DFT results

r²SCAN predicts that V4MoRh5 (space group P4/mmm) has a states at the Fermi level per eV per atom of its element (V 3d) of 1.17, a states at the Fermi level per eV per atom of its element (Mo 4d) of 0.79 and a states at the Fermi level per eV per atom of its element (Rh 4d) of 0.38.

r²SCAN predicts that Al<sub>2</sub>Zn<sub>5</sub>Ag<sub>4</sub> (space group P2/m) has a states at the Fermi level per eV per atom of its element (Ag 4d) of 0.042, a states at the Fermi level per eV per atom of its element (Zn 3d) of 0.005 and a states at the Fermi level per eV per atom of its element (Al 3p) of 0.28.

r²SCAN gives ScTiRh2 (space group P4/mmm) a states at the Fermi level per eV per atom of its element (Sc 3d) of 0.39, a states at the Fermi level per eV per atom of its element (Ti 3d) of 1.53 and a states at the Fermi level per eV per atom of its element (Rh 4d) of 0.68.

r²SCAN gives ZnIrSr (space group Imma) a states at the Fermi level per eV per atom of its element (Sr 4d) of 0.41, a states at the Fermi level per eV per atom of its element (Ir 5d) of 0.74 and a states at the Fermi level per eV per atom of its element (Zn 3d) of 0.014.

r²SCAN gives ZnAuCu<sub>6</sub> (space group P-6m2) a states at the Fermi level per eV per atom of its element (Cu 3d) of 0.096, a states at the Fermi level per eV per atom of its element (Au 5d) of 0.091 and a states at the Fermi level per eV per atom of its element (Zn 3d) of 0.007.

r²SCAN predicts that TiTa3Mn8 (space group P3m1) has a states at the Fermi level per eV per atom of its element (Ti 3d) of 0.94, a states at the Fermi level per eV per atom of its element (Ta 5d) of 0.91 and a states at the Fermi level per eV per atom of its element (Mn 3d) of 0.54.

r²SCAN gives Ru<sub>3</sub>ThY<sub>2</sub> (space group P-3m1) a states at the Fermi level per eV per atom of its element (Y 4d) of 0.25, a states at the Fermi level per eV per atom of its element (Th 6d) of 0.27, a states at the Fermi level per eV per atom of its element (Th 5f) of 0.088 and a states at the Fermi level per eV per atom of its element (Ru 4d) of 0.54.

r²SCAN predicts that LuPd3 (space group Pm-3m) has a states at the Fermi level per eV per atom of its element (Lu 5d) of 0.33, a states at the Fermi level per eV per atom of its element (Lu 4f) of 0.002 and a states at the Fermi level per eV per atom of its element (Pd 4d) of 0.40.

r²SCAN predicts that In<sub>7</sub>Mg<sub>2</sub>Ba<sub>3</sub> (space group R-3m) has a states at the Fermi level per eV per atom of its element (Ba 5d) of 0.53, a states at the Fermi level per eV per atom of its element (In 5s) of 0.076 and a states at the Fermi level per eV per atom of its element (In 5p) of 0.39.

r²SCAN gives RbAu2In2 (space group C2/m) a states at the Fermi level per eV per atom of its element (Au 5d) of 0.064, a states at the Fermi level per eV per atom of its element (In 5s) of 0.11 and a states at the Fermi level per eV per atom of its element (In 5p) of 0.53.

r²SCAN gives Ni<sub>8</sub>FeB<sub>2</sub> (space group C2/m) a states at the Fermi level per eV per atom of its element (Fe 3d) of 0.35, a states at the Fermi level per eV per atom of its element (Ni 3d) of 0.78 and a states at the Fermi level per eV per atom of its element (B 2p) of 0.16.

r²SCAN gives Rh<sub>2</sub>Zr<sub>3</sub>Mg (space group P4mm) a states at the Fermi level per eV per atom of its element (Zr 4d) of 0.57 and a states at the Fermi level per eV per atom of its element (Rh 4d) of 0.45.

r²SCAN gives ScCd3 (space group P63/mmc) a states at the Fermi level per eV per atom of its element (Sc 3d) of 1.49 and a states at the Fermi level per eV per atom of its element (Cd 4d) of 0.012.

r²SCAN predicts that Zr6CoAs2 (space group P-62m) has a states at the Fermi level per eV per atom of its element (Zr 4d) of 0.88, a states at the Fermi level per eV per atom of its element (Co 3d) of 0.70, a states at the Fermi level per eV per atom of its element (As 4s) of 0.009 and a states at the Fermi level per eV per atom of its element (As 4p) of 0.072.

r²SCAN predicts that Zr2NbGa (space group P4/mmm) has a states at the Fermi level per eV per atom of its element (Zr 4d) of 0.75, a states at the Fermi level per eV per atom of its element (Nb 4d) of 1.09, a states at the Fermi level per eV per atom of its element (Ga 4s) of 0.017 and a states at the Fermi level per eV per atom of its element (Ga 4p) of 0.33.

r²SCAN gives GaZn<sub>3</sub>Pt<sub>4</sub>Sr<sub>2</sub> (space group P-4m2) a states at the Fermi level per eV per atom of its element (Sr 4d) of 0.39, a states at the Fermi level per eV per atom of its element (Pt 5d) of 0.20, a states at the Fermi level per eV per atom of its element (Zn 3d) of 0.008, a states at the Fermi level per eV per atom of its element (Ga 4s) of 0.072 and a states at the Fermi level per eV per atom of its element (Ga 4p) of 0.66.

r²SCAN+rVV10 predicts that La<sub>3</sub>SiBr<sub>3</sub> (space group I4<sub>1</sub>32) has a states at the Fermi level per eV per atom of its element (La 5d) of 0.73, a states at the Fermi level per eV per atom of its element (La 4f) of 0.094, a states at the Fermi level per eV per atom of its element (Si 3p) of 0.064 and a states at the Fermi level per eV per atom of its element (Br 4p) of 0.029.

r²SCAN gives L21-AlTiNi<sub>2</sub> a states at the Fermi level per eV per atom of its element (Ni 3d) of 0.78, a states at the Fermi level per eV per atom of its element (Ti 3d) of 1.18 and a states at the Fermi level per eV per atom of its element (Al 3p) of 0.36.

r²SCAN predicts that ordered Hg<sub>0.25</sub>Cd<sub>0.75</sub>O (space group Pmn2<sub>1</sub>) has a states at the Fermi level per eV per atom of its element (Hg 5d) of 0.005, a states at the Fermi level per eV per atom of its element (Cd 4d) of 0.002 and a states at the Fermi level per eV per atom of its element (O 2p) of 0.013.

r²SCAN predicts that RuY<sub>3</sub>Ca (space group P2<sub>1</sub>/m) has a states at the Fermi level per eV per atom of its element (Ca 3d) of 0.72, a states at the Fermi level per eV per atom of its element (Y 4d) of 1.01 and a states at the Fermi level per eV per atom of its element (Ru 4d) of 0.36.

r²SCAN gives Y2Pt4Ga5 (space group Fmmm) a states at the Fermi level per eV per atom of its element (Y 4d) of 0.30, a states at the Fermi level per eV per atom of its element (Pt 5d) of 0.19, a states at the Fermi level per eV per atom of its element (Ga 4s) of 0.025 and a states at the Fermi level per eV per atom of its element (Ga 4p) of 0.21.

r²SCAN gives Zn<sub>3</sub>AuY (space group Cmcm) a states at the Fermi level per eV per atom of its element (Y 4d) of 0.90, a states at the Fermi level per eV per atom of its element (Au 5d) of 0.062 and a states at the Fermi level per eV per atom of its element (Zn 3d) of 0.008.

r²SCAN gives Zn<sub>5</sub>Ag<sub>2</sub>Y (space group Immm) a states at the Fermi level per eV per atom of its element (Y 4d) of 0.94, a states at the Fermi level per eV per atom of its element (Ag 4d) of 0.043 and a states at the Fermi level per eV per atom of its element (Zn 3d) of 0.007.

r²SCAN predicts that Y5In3 (space group I4/mcm) has a states at the Fermi level per eV per atom of its element (Y 4d) of 0.60, a states at the Fermi level per eV per atom of its element (In 5s) of 0.014 and a states at the Fermi level per eV per atom of its element (In 5p) of 0.31.

r²SCAN+rVV10 predicts that BiPr<sub>2</sub>N (space group P4/nmm) has a states at the Fermi level per eV per atom of its element (Pr 5d) of 0.094, a states at the Fermi level per eV per atom of its element (Bi 6s) of 0.001, a states at the Fermi level per eV per atom of its element (Bi 6p) of 0.22 and a states at the Fermi level per eV per atom of its element (N 2p) of 0.089.

r²SCAN+U predicts that ordered Ba<sub>0.2</sub>Sr<sub>0.8</sub>MoO<sub>3</sub> (space group P4/mmm) has a states at the Fermi level per eV per atom of its element (Ba 5d) of 0.036, a states at the Fermi level per eV per atom of its element (Sr 4d) of 0.013, a states at the Fermi level per eV per atom of its element (Mo 4d) of 0.38 and a states at the Fermi level per eV per atom of its element (O 2p) of 0.064.

r²SCAN predicts that La2Pd3Zn6 (space group P-62m) has a states at the Fermi level per eV per atom of its element (La 5d) of 0.91, a states at the Fermi level per eV per atom of its element (La 4f) of 0.13, a states at the Fermi level per eV per atom of its element (Pd 4d) of 0.15 and a states at the Fermi level per eV per atom of its element (Zn 3d) of 0.007.

r²SCAN gives Ni<sub>2</sub>ZrSc (space group Amm2) a states at the Fermi level per eV per atom of its element (Sc 3d) of 0.63, a states at the Fermi level per eV per atom of its element (Zr 4d) of 0.80 and a states at the Fermi level per eV per atom of its element (Ni 3d) of 0.25.

r²SCAN predicts that IrNiLaGe<sub>2</sub> (space group I-4m2) has a states at the Fermi level per eV per atom of its element (La 5d) of 0.57, a states at the Fermi level per eV per atom of its element (La 4f) of 0.076, a states at the Fermi level per eV per atom of its element (Ni 3d) of 0.34, a states at the Fermi level per eV per atom of its element (Ir 5d) of 0.39, a states at the Fermi level per eV per atom of its element (Ge 4s) of 0.032 and a states at the Fermi level per eV per atom of its element (Ge 4p) of 0.22.

r²SCAN+rVV10 predicts that InTiS2 (space group P3m1) has a states at the Fermi level per eV per atom of its element (In 5s) of 0.12, a states at the Fermi level per eV per atom of its element (In 5p) of 0.45, a states at the Fermi level per eV per atom of its element (Ti 3d) of 1.19 and a states at the Fermi level per eV per atom of its element (S 3p) of 0.11.

r²SCAN predicts that IrRhCa<sub>4</sub> (space group C2/c) has a states at the Fermi level per eV per atom of its element (Ca 3d) of 0.24, a states at the Fermi level per eV per atom of its element (Rh 4d) of 0.25 and a states at the Fermi level per eV per atom of its element (Ir 5d) of 0.19.

r²SCAN predicts that MgNiSi2 (space group P21/m) has a states at the Fermi level per eV per atom of its element (Ni 3d) of 0.35 and a states at the Fermi level per eV per atom of its element (Si 3p) of 0.28.